- hexagonal MoN [P6_3/mmc], pressure: 4.5 GPa: PBEsol+DMFT electronic specific heat coefficient C_el/T 1.884 mJ/(mol K²)
- trigonal Sr2In6Sn [P-3m1]: r²SCAN energy above hull (E_hull) 41 meV per atom, cohesive energy per atom 2.76 eV per atom, density of states at the Fermi energy 0.40 per eV per atom, band-structure Sommerfeld coefficient γ_band 8.55 mJ/(mol K²), density ρ 6.31 g/cc, E_form (SOC) -0.404 eV per atom
- rhombohedral Sr2PtNi3 [R-3m]: PBEsol+DMFT electronic specific heat coefficient C_el/T 21.648 mJ/(mol K²)
- tetragonal Zr5Fe2Pt [I4/mcm]: r²SCAN energy above hull (E_hull) 106 meV per atom, cohesive energy per atom 5.72 eV per atom, density of states at the Fermi energy 1.04 per eV per atom, band-structure Sommerfeld coefficient γ_band 19.68 mJ/(mol K²), density ρ 8.31 g/cc, E_form (SOC) -0.287 eV per atom
- hexagonal TmV6Sn6 [P6/mmm]: r²SCAN (remark: 4f levels left out) energy above hull (E_hull) 0.0 meV per atom, density of states at the Fermi energy 0.30 per eV per atom, band-structure Sommerfeld coefficient γ_band 9.2 mJ/(mol K²), density ρ 8.29 g/cc, E_form (SOC) -0.254 eV per atom
- orthorhombic LaZn7Al5 [Imm2]: r²SCAN energy above hull (E_hull) 66 meV per atom, cohesive energy per atom 2.64 eV per atom, density of states at the Fermi energy 0.33 per eV per atom, band-structure Sommerfeld coefficient γ_band 10.1 mJ/(mol K²), density ρ 5.55 g/cc
- a-(ZrO2)0.682(Ta2O5)0.176(SiO2)0.141: r²SCAN+rVV10 (remark: a learned potential made the glass) vibrational entropy (300 K) 2.21 k_B per atom, ZPVE 73.8 meV per atom
- orthorhombic LaBrCl [Cmcm]: r²SCAN+rVV10 energy above hull (E_hull) 42 meV per atom, cohesive energy per atom 4.62 eV per atom, density of states at the Fermi energy 0.30 per eV per atom, band-structure Sommerfeld coefficient γ_band 2.13 mJ/(mol K²), density ρ 5.13 g/cc
- orthorhombic RbAlF4 [Pmmn]: r²SCAN phonon contribution to the entropy (T = 50 K) 16.2 J/(mol K), phonon contribution to the entropy (T = 100 K) 46.8 J/(mol K), phonon contribution to the entropy (T = 200 K) 102.6 J/(mol K), phonon contribution to the entropy (T = 298 K) 147.0 J/(mol K), phonon contribution to the entropy (T = 600 K) 240.0 J/(mol K), phonon contribution to the entropy (T = 1000 K) 313.8 J/(mol K)
- trigonal V2ZrS5Te [P3m1]: PBEsol+DMFT electronic specific heat coefficient C_el/T 39.375 mJ/(mol K²)
- orthorhombic Nb2TaMo [Pmmm]: r²SCAN lowest zone-centre optic mode frequency (negative when imaginary) 142.1 cm⁻¹, average linear thermal expansion coefficient at 300 K 6.567 ppm/K, thermodynamic Grüneisen parameter γ_th at 300 K 1.720, C_p(300 K) 98.56 J/(mol K), S_298.15 136.12 J/(mol K)
- SrLaMg6 [Amm2]: r²SCAN energy above hull (E_hull) 85 meV per atom, cohesive energy per atom 2.04 eV per atom, density of states at the Fermi energy 0.91 per eV per atom, band-structure Sommerfeld coefficient γ_band 17.12 mJ/(mol K²), density ρ 2.69 g/cc